DFT results

Q: What does r2SCAN+rVV10 give for Be<sub>2</sub>(AsO<sub>4</sub>)(OH)·2H<sub>2</sub>O (space group P2<sub>1</sub>/c, monoclinic)?
A: The constant-volume heat capacity at 50 K is 26 J/(mol K), the constant-volume heat capacity at 100 K is 68 J/(mol K), the constant-volume heat capacity at 200 K is 136 J/(mol K), the constant-volume heat capacity at 298 K is 189 J/(mol K), the constant-volume heat capacity at 600 K is 274 J/(mol K) and the constant-volume heat capacity at 1000 K is 315 J/(mol K).